Calculated properties

NdBi(PO4)2 in I-4m2 was studied in r2SCAN meta-GGA, where its electron density-of-states effective mass equals 5.1 m0, its conduction band effective density of states N_c at room temperature equals 2.9e+20 cm⁻³, its energy offset of the second conduction band from the first equals 0.26 eV, its effective mass of a hole (m*_h) equals 1.3 m0, its hole DOS mass m_dh equals 3.4 m0 and its 300 K effective density of valence-band states N_V equals 1.6e+20 cm⁻³. Within r2SCAN+rVV10, Rb₂IBr₈ in P-1, #2 is found to have an electron density-of-states effective mass of 7.2 m0, a conduction band effective density of states N_c at room temperature of 4.8e+20 cm⁻³, a separation between the lowest conduction band and the next one of the same spin of 1.49 eV, an effective mass of a hole (m*_h) of 7.8 m0, a hole DOS mass m_dh of 6.5 m0 and a 300 K effective density of valence-band states N_V of 4.2e+20 cm⁻³. Within r2SCAN meta-GGA, BeNaN in Cmce, #64 is found to have an electron density-of-states effective mass of 0.38 m0, a conduction band effective density of states N_c at room temperature of 5.9e+18 cm⁻³, an energy offset of the second conduction band from the first of 1.65 eV, an effective mass of a hole (m*_h) of 2.2 m0, a hole DOS mass m_dh of 7.7 m0 and a 300 K effective density of valence-band states N_V of 5.4e+20 cm⁻³. AgKCsP in P2₁/m, #11 was studied in r2SCAN+rVV10, where its electron density-of-states effective mass equals 0.52 m0, its conduction band effective density of states N_c at room temperature equals 9.3e+18 cm⁻³, its energy offset of the second conduction band from the first equals 0.62 eV, its effective mass of a hole (m*_h) equals 3.8 m0, its hole DOS mass m_dh equals 7.3 m0 and its 300 K effective density of valence-band states N_V equals 4.9e+20 cm⁻³. C₁₄H₁₂Cl₂N₂ in P2₁/c, #14 was studied in r2SCAN+rVV10, where its electron density-of-states effective mass equals 9.1 m0, its conduction band effective density of states N_c at room temperature equals 6.9e+20 cm⁻³, its energy offset of the second conduction band from the first equals 0.00 eV, its effective mass of a hole (m*_h) equals 24 m0, its hole DOS mass m_dh equals 15 m0 and its 300 K effective density of valence-band states N_V equals 1.4e+21 cm⁻³. Within r2SCAN+U, Mn3Fe3Te2O16 in P1 is found to have an electron density-of-states effective mass of 2.5 m0, a conduction band effective density of states N_c at room temperature of 1e+20 cm⁻³, a separation between the lowest conduction band and the next one of the same spin of 0.64 eV, an energy of the opposite-spin conduction band minimum above the CBM of 0.03 eV, an effective mass of a hole (m*_h) of 4.6 m0 and a hole DOS mass m_dh of 6.7 m0. anhydrite (CaSO₄) was studied in r2SCAN meta-GGA, where its electron density-of-states effective mass equals 0.53 m0, its conduction band effective density of states N_c at room temperature equals 9.6e+18 cm⁻³, its energy offset of the second conduction band from the first equals 1.08 eV, its effective mass of a hole (m*_h) equals 3.8 m0, its hole DOS mass m_dh equals 5.7 m0 and its 300 K effective density of valence-band states N_V equals 3.4e+20 cm⁻³. Ru₂Cs₃Cl₉ in P6₃/mmc, #194 was studied in r2SCAN+rVV10, where its electron density-of-states effective mass equals 15 m0, its conduction band effective density of states N_c at room temperature equals 1.4e+21 cm⁻³, its energy offset of the second conduction band from the first equals 0.00 eV, its effective mass of a hole (m*_h) equals 12 m0, its hole DOS mass m_dh equals 12 m0 and its 300 K effective density of valence-band states N_V equals 9.9e+20 cm⁻³. Mg₂BO₃F in R-3c, #167 was studied in r2SCAN meta-GGA, where its electron density-of-states effective mass equals 0.62 m0, its conduction band effective density of states N_c at room temperature equals 1.2e+19 cm⁻³, its energy offset of the second conduction band from the first equals 1.56 eV, its effective mass of a hole (m*_h) equals 4.6 m0, its hole DOS mass m_dh equals 14 m0 and its 300 K effective density of valence-band states N_V equals 1.3e+21 cm⁻³. AlTlLi₂Se₄ in I-4, #82 was studied in r2SCAN+rVV10, where its electron density-of-states effective mass equals 0.36 m0, its conduction band effective density of states N_c at room temperature equals 5.3e+18 cm⁻³, its energy offset of the second conduction band from the first equals 1.79 eV, its effective mass of a hole (m*_h) equals 1.1 m0, its hole DOS mass m_dh equals 4.3 m0 and its 300 K effective density of valence-band states N_V equals 2.2e+20 cm⁻³. Within r2SCAN meta-GGA, Rb2IrBr2F4 in I4/mmm is found to have an electron density-of-states effective mass of 11 m0, a conduction band effective density of states N_c at room temperature of 8.6e+20 cm⁻³, a separation between the lowest conduction band and the next one of the same spin of 1.64 eV, an energy of the opposite-spin conduction band minimum above the CBM of 1.29 eV, an effective mass of a hole (m*_h) of 2.6 m0 and a hole DOS mass m_dh of 3.3 m0. Within r2SCAN meta-GGA, PtK₂RbO₄ in I-4m2, #119 is found to have an electron density-of-states effective mass of 8.8 m0, a conduction band effective density of states N_c at room temperature of 6.6e+20 cm⁻³, a separation between the lowest conduction band and the next one of the same spin of 0.00 eV, an effective mass of a hole (m*_h) of 5.5 m0, a hole DOS mass m_dh of 5.0 m0 and a 300 K effective density of valence-band states N_V of 2.8e+20 cm⁻³. V₂MgO₂F₆ in C2, #5 was studied in r2SCAN+U, where its electron density-of-states effective mass equals 5.5 m0, its conduction band effective density of states N_c at room temperature equals 3.2e+20 cm⁻³, its separation between the lowest conduction band and the next one of the same spin equals 0.39 eV, its energy of the opposite-spin conduction band minimum above the CBM equals 0.86 eV, its effective mass of a hole (m*_h) equals 16 m0 and its hole DOS mass m_dh equals 11 m0. Within r2SCAN+U+rVV10, TiTl₂LiCl₆ in C2/m, #12 is found to have an electron density-of-states effective mass of 6.2 m0, a conduction band effective density of states N_c at room temperature of 3.9e+20 cm⁻³, a separation between the lowest conduction band and the next one of the same spin of 0.03 eV, an effective mass of a hole (m*_h) of 23 m0, a hole DOS mass m_dh of 12 m0 and a 300 K effective density of valence-band states N_V of 1.1e+21 cm⁻³. Rb2KLuCl6 in Fm-3m was studied in r2SCAN+rVV10, where its electron density-of-states effective mass equals 0.45 m0, its conduction band effective density of states N_c at room temperature equals 7.6e+18 cm⁻³, its energy offset of the second conduction band from the first equals 0.47 eV, its effective mass of a hole (m*_h) equals 3.0 m0, its hole DOS mass m_dh equals 11 m0 and its 300 K effective density of valence-band states N_V equals 8.6e+20 cm⁻³. PuAgNaBr₆ in P-31c, #163 was studied in r2SCAN+rVV10, where its electron density-of-states effective mass equals 6.3 m0, its conduction band effective density of states N_c at room temperature equals 4e+20 cm⁻³, its separation between the lowest conduction band and the next one of the same spin equals 0.00 eV, its energy of the opposite-spin conduction band minimum above the CBM equals 1.30 eV, its effective mass of a hole (m*_h) equals 3.2 m0 and its hole DOS mass m_dh equals 3.8 m0. Within r2SCAN meta-GGA, CaTeF₆ in C2/m, #12 is found to have an electron density-of-states effective mass of 2.7 m0, a conduction band effective density of states N_c at room temperature of 1.1e+20 cm⁻³, an energy offset of the second conduction band from the first of 0.29 eV, an effective mass of a hole (m*_h) of 2.1 m0, a hole DOS mass m_dh of 4.0 m0 and a 300 K effective density of valence-band states N_V of 2e+20 cm⁻³. Within r2SCAN meta-GGA, SnRuCoTa in F-43m, #216 is found to have an electron density-of-states effective mass of 0.55 m0, a conduction band effective density of states N_c at room temperature of 1e+19 cm⁻³, a separation between the lowest conduction band and the next one of the same spin of 0.10 eV, an energy of the opposite-spin conduction band minimum above the CBM of 0.09 eV, an effective mass of a hole (m*_h) of 0.93 m0 and a hole DOS mass m_dh of 4.0 m0. C₁₃H₈ClCuN₅O in P2₁/m, #11 was studied in r2SCAN+rVV10, where its electron density-of-states effective mass equals 24 m0, its conduction band effective density of states N_c at room temperature equals 2.9e+21 cm⁻³, its separation between the lowest conduction band and the next one of the same spin equals 0.46 eV, its hole DOS mass m_dh equals 17 m0, its 300 K effective density of valence-band states N_V equals 1.8e+21 cm⁻³ and its energy offset ΔE to the next same-spin valence band equals 0.22 eV. Within r2SCAN meta-GGA, GdMgCuAs2 in P3m1 is found to have an electron density-of-states effective mass of 1.2 m0, a conduction band effective density of states N_c at room temperature of 3.5e+19 cm⁻³, a separation between the lowest conduction band and the next one of the same spin of 0.01 eV, an effective mass of a hole (m*_h) of 0.38 m0, a hole DOS mass m_dh of 0.67 m0 and a 300 K effective density of valence-band states N_V of 1.4e+19 cm⁻³. Within r2SCAN meta-GGA, CdCu₂SiSe₂S₂ in Fmm2, #42 is found to have an electron density-of-states effective mass of 0.18 m0, a conduction band effective density of states N_c at room temperature of 1.9e+18 cm⁻³, an energy offset of the second conduction band from the first of 0.97 eV, an effective mass of a hole (m*_h) of 0.97 m0, a hole DOS mass m_dh of 1.7 m0 and a 300 K effective density of valence-band states N_V of 5.4e+19 cm⁻³. Ru₃Na₂O₈ in C2/m, #12 was studied in r2SCAN meta-GGA, where its electron density-of-states effective mass equals 11 m0, its conduction band effective density of states N_c at room temperature equals 9.8e+20 cm⁻³, its separation between the lowest conduction band and the next one of the same spin equals 0.00 eV, its effective mass of a hole (m*_h) equals 2.1 m0, its hole DOS mass m_dh equals 2.6 m0 and its 300 K effective density of valence-band states N_V equals 1.1e+20 cm⁻³. Within r2SCAN meta-GGA, MnGa2S4 in I-42m is found to have an electron density-of-states effective mass of 0.35 m0, a conduction band effective density of states N_c at room temperature of 5.2e+18 cm⁻³, a separation between the lowest conduction band and the next one of the same spin of 0.24 eV, an effective mass of a hole (m*_h) of 0.94 m0, a hole DOS mass m_dh of 1.8 m0 and a 300 K effective density of valence-band states N_V of 6.2e+19 cm⁻³. Ti3Sn7O20 in Cmmm was studied in r2SCAN meta-GGA, where its electron density-of-states effective mass equals 1.8 m0, its conduction band effective density of states N_c at room temperature equals 6.2e+19 cm⁻³, its energy offset of the second conduction band from the first equals 0.21 eV, its effective mass of a hole (m*_h) equals 1.9 m0, its hole DOS mass m_dh equals 1.7 m0 and its 300 K effective density of valence-band states N_V equals 5.5e+19 cm⁻³.